According to vdW-DF-C09, Zr4PtGa (space group No. 97) has a volume of the conventional unit cell (12 atoms) of 237.0 Å³ and a volume per atom of 19.75 Å³. According to r2SCAN meta-GGA, BaPbTi2O6 (space group No. 107) has a volume of the conventional unit cell (Z = 2) of 260.6 Å³. At the DFT (PBEsol) level, Li3IrPd2 (space group No. 187) shows a volume of the conventional unit cell (Z = 1) of 79.74 Å³. At the r2SCAN meta-GGA level, Cr5NiRh6 (space group No. 71) shows a volume of the conventional unit cell (24 atoms) of 319.2 Å³ and a volume per atom of 13.30 Å³. At the PET-OMat-S (machine-learned potential) level, SrNiAl2 (space group No. 63) shows a volume of the conventional unit cell of 332.5 Å³ and a number of formula units Z of 4. According to TM, La2PtAu (space group No. 123) has a volume of the conventional unit cell of 99.36 Å³ and a number of formula units Z of 1. According to r2SCAN meta-GGA, Sr2ZnTeO6 (space group No. 12) has a volume of the conventional unit cell (20 atoms) of 251.0 Å³ and a volume per atom of 12.55 Å³. At the r2SCAN meta-GGA level, CoAu3Cu2Sn6 (space group No. 12) shows a volume of the conventional unit cell (Z = 2) of 487.3 Å³. At the r2SCAN meta-GGA level, Mg2Al2Se3S2 (space group P-3m1) shows a volume of the conventional unit cell of 202.7 Å³ and a number of atoms in the cell of 9. According to r2SCAN+rVV10, CaInI3 (space group No. 63) has a volume of the conventional unit cell (20 atoms) of 775.0 Å³. At the r2SCAN+rVV10 level, rubidium bromate (space group No. 160) shows a volume of the conventional unit cell (hexagonal axes) of 258.2 Å³ and a number of atoms in the cell of 15. According to r2SCAN+D4, 1T-HfTe2 (space group P-3m1) has a volume of the conventional unit cell of 94.44 Å³ and a number of atoms in the cell of 3.